{"formula": "C12H7CuN6O2", "sg": "P21", "xc": "r2SCAN+rVV10", "elastic stiffness C11 [GPa]": 20.9, "elastic stiffness C12 [GPa]": 14.2, "elastic stiffness C13 [GPa]": 15.3, "elastic stiffness C22 [GPa]": 20.6, "elastic stiffness C23 [GPa]": 7.4, "elastic stiffness C33 [GPa]": 37.0}
{"formula": "LaCuOTe", "sg": "P4/nmm", "xc": "optB88-vdW", "ΔHf [eV per atom]": -2.02}
{"formula": "wolframite-type FeWO4", "xc": "r2SCAN+rVV10, corrected for spin-orbit coupling", "ΔHf [eV per atom]": -2.08, "experimental value": "formation enthalpy = -276 kcal/mol (298 K)"}
{"formula": "Sr3InRhO6", "sg": "R-3c", "case": "Sn on In's site", "xc": "r2SCAN with HSE06 band edges", "emission linewidth at 300 K for hole capture by the 0 charge state [eV]": 0.67}